Simulation summary

1. As10Cs3Ga13 (R-3, no. 148), spin-restricted: r²SCAN+rVV10 computed bandgap energy 0.00 eV